First-principles data

BiNaCs2 (P63/mmc)
functional: r2SCAN+rVV10 shifted to the HSE06 gap
computed absorption onset relative to the band gap: 0.31 eV
threshold energy for direct absorption of 10 per micrometer: 1.68 eV
absorption coefficient at 589 nm from direct transitions: 33 per μm
η_max of an ideal 0.5 μm thick solar cell (direct transitions only): 15.5 %